Simulation summary

| formula | space group | functional | cell volume V [Å³] | number of formula units Z |
|---|---|---|---|---|
| Mg5PdZn | P4/mmm | PET-OMat-S (machine-learned potential) | 142.7 | 1 |